First-principles data

HSE06 hybrid DFT run on MgTa₂O₆ (P4₂/mnm) finished: volume of the conventional unit cell = 204.8 Å³, number of formula units Z = 2